First-principles data

Task: estimate the r2SCAN with HSE06 band edges result for a Cd-site vacancy in CdZnGe2P4 (I-4) (in the growth regime where the defect forms most readily).
Answer: formation energy E_f of the defect with charge +1 for a Fermi level at the top of the valence band 2.05 eV and formation energy E_f of the defect with charge -2 for a Fermi level at the top of the valence band 3.44 eV

Task: estimate the DFT-r2SCAN result for BaAl(BO3)F2 (P6_3/m).
Answer: K0 79 GPa

Task: estimate the DFT-r2SCAN result for Sr2GaSnS5 (Cmc2_1).
Answer: Ga–S nearest-neighbor distance 2.23 Å, Sn–S nearest-neighbor distance 2.52 Å and Sr–S nearest-neighbor distance 2.99 Å

Q: What does WC give for Hf2GaSb3 (P-4m2) (at 3 GPa)?
A: The calculated energy gap is 0.00 eV.

Task: estimate the DFT-r2SCAN result for Ti2OsPtSb2 (I-42d).
Answer: EFG Vzz (Ti) -2.07 ×10²¹ V/m², titanium electric field gradient (EFG) asymmetry parameter 0.93, magnitude of CQ(Ti) 12.3 MHz, maximum titanium nuclear quadrupole resonance (NQR) frequency 2.40 MHz, EFG Vzz (Sb) -7.69 ×10²¹ V/m² and antimony electric field gradient (EFG) asymmetry parameter 0.85

Task: estimate the PBE0 result for a N–Ba defect pair (N(O)–Ba(Hf)) in monoclinic HfO2 (P2_1/c) (remark: the host may rearrange around Ba_Hf–N_O(+3); the host may rearrange around Ba_Hf(0); the host may rearrange around N_O(+3)).
Answer: association energy for (Ba(Hf)–N(O))^{3+} formed from Ba(Hf)^{0} + N(O)^{3+} (positive = bound) 3.15 eV

Q: What does DFT-r2SCAN give for Nb4AuAl (Cmmm)?
A: The ε2 at 0.5 eV excluding the intraband (Drude) term is 71, the ε2 at 0.75 eV excluding the intraband (Drude) term is 56, the ε2 at 1 eV excluding the intraband (Drude) term is 41, the ε2 at 1.25 eV excluding the intraband (Drude) term is 32, the ε2 at 1.5 eV excluding the intraband (Drude) term is 32 and the ε2 at 2 eV excluding the intraband (Drude) term is 21.

Task: estimate the DD-RSH-CAM result for Li on Sr's site in SrGaTaO5 (C2/c).
Answer: acceptor ionization energy (0/1-) 1.96 eV and trap depth Ec − Et (0/1-) 4.85 eV

Q: What does DFT-r2SCAN give for ReRu2IrSi6 (Pbcn)?
A: The shear modulus is 119 GPa and the tensile modulus is 302 GPa.

Task: estimate the r2SCAN+rVV10 result for amorphous 65Al2O3·35La2O3 (remark: a learned potential made the glass).
Answer: 300 K min. thermal conductivity (Cahill-Pohl) 1.0 W m⁻¹ K⁻¹, Cahill-Pohl minimum thermal conductivity at high temperature 1.2 W m⁻¹ K⁻¹, longitudinal sound speed cL 5.84 km s⁻¹ and transverse sound velocity 3.02 km s⁻¹

Task: estimate the r2SCAN + spin-orbit coupling result for Mg2CrTiN4 (P2/m).
Answer: Cr orbital moment for magnetization along the b axis -0.023 Bohr magnetons

Q: What does DFT-r2SCAN give for Rb3Co2H9 (P6_3/mmc)?
A: The electron DOS effective mass is 4.1 m_e, the effective conduction band density of states (300 K) is 2e+20 cm⁻³, the ΔE to next CB is 0.16 eV, the m*_DOS,h is 30 m_e, the valence-band effective DOS at room temperature is 4.1e+21 cm⁻³ and the E(VB) − E(VB−1) is 0.00 eV.

Q: What does DFT-r2SCAN give for YCu3O2(SeO3)2Cl (Pmmn)?
A: The constant-volume specific heat capacity at 298 K is 0.487 J/g·K.

Q: What does DFT-r2SCAN give for Li4Mn3TaS8 (R-3m)?
A: The average volume per atom is 16.9 Å3/atom.

Q: What does r2SCAN with HSE06 band edges give for a H interstitial in α-GaF3 (remark: further charges may be stable)?
A: The trap level Et − Ev (1+/1-) is 6.76 eV and the trap depth Ec − Et (1+/1-) is 0.98 eV.

Q: What does DFT-HSE06 give for the Cu2Ga2TeSe3 (11-1) surface (C2) (GaSe2 termination above Cu, from the bulk band edges)?
A: The surface ionization energy is 5.57 eV.

Task: estimate the DFT-r2SCAN result for Ca2Ga2O5 (Ima2).
Answer: K0 145 GPa

Q: What does DFT-r2SCAN give for Ti2Ir2Au (P4/mbm)?
A: The ε2 at 3 eV excluding the intraband (Drude) term is 20 and the ε2 at 5 eV excluding the intraband (Drude) term is 13.

Q: What does DFT-PBEsol give for Hf2GaC (R3m) (P = 2 GPa) (remark: doubtful: the average over energy may be far from the value at the Fermi level itself, and can even change the other way)?
A: The density of states within about 0.2 eV of the Fermi energy is 0.275 states/eV per atom.

Task: estimate the DFT-r2SCAN result for CeRhGe (Pnma).
Answer: mean atoms-in-molecules (AIM) charge on Ce 1.32 e, mean atoms-in-molecules (AIM) charge on Rh -0.90 e and mean atoms-in-molecules (AIM) charge on Ge -0.42 e

Q: What does DFT-r2SCAN give for Sc3CoIr2Sn3 (P-62m)?
A: The K0 is 137 GPa.

Task: estimate the DFT-r2SCAN result for Pd12ZnAl3 (P4/mmm).
Answer: density of states at the Fermi level 0.80 per eV per atom

Q: What does r2SCAN+U give for BiNiIrO6 (P42nm) (at 300 K)?
A: The median heat-carrier MFP is 73 nm, the v_median of heat-carrying phonons is 2.9 km s⁻¹ and the median τph (heat carriers) is 19 ps.

Task: estimate the r2SCAN+rVV10 result for Rb2GeBr2Cl4 (I4/mmm).
Answer: ΔEf -1.55 eV per atom

Task: estimate the DFT-r2SCAN result for CaZn2 (Fd-3m).
Answer: EFG Vzz (Ca) 0.00 ×10²¹ V/m², EFG Vzz (Zn) 0.68 ×10²¹ V/m², zinc electric field gradient (EFG) asymmetry parameter 0.00, magnitude of CQ(Zn) 2.01 MHz and maximum zinc nuclear quadrupole resonance (NQR) frequency 0.604 MHz

Task: estimate the DFT-r2SCAN result for LaFe2P2 (I4/mmm).
Answer: Fe–P nearest-neighbor distance 2.28 Å and La–P nearest-neighbor distance 3.16 Å

Q: What does DFT-HSE06 give for LiTl2CrF6 (Fm-3m)?
A: The calculated Eg^dir is 4.61 eV, the theoretical density is 6.72 g/cm3 and the energy relative to competing phases is 20 meV atom⁻¹.

Task: estimate the DFT-HSE06 result for C12H12N2O5SZn (P-1).
Answer: calculated Eg^dir 3.42 eV and bandgap calculated with spin–orbit coupling (SOC) 3.36 eV

Q: What does r2SCAN + spin-orbit coupling give for C16H12ClN3S (P-1)?
A: The valence-band spin splitting is 0.00 meV, the linear spin-splitting coefficient for holes is 0.00 eV Å, the CB spin splitting is 0.00 meV and the conduction band spin splitting parameter αc is 0.00 eV Å.

Q: What does HSE06 + spin-orbit coupling give for an InP/Mg0.5625Cd0.4375Se heterostructure, coherently strained to (110)-oriented InP (remark: this method failed a lab check: barrier for electrons)?
A: The conduction band offset (Mg0.5625Cd0.4375Se relative to InP) is 0.257 eV.

Task: estimate the HSE06+D3 result for C7H6P2 (P2_1) (remark: doubtful).
Answer: mh* (harmonic average over directions) 3.364 m_e

Q: What does DFT-r2SCAN give for ZnTaNbO6 (P-31c)?
A: The average volume per atom is 11.6 Å3/atom.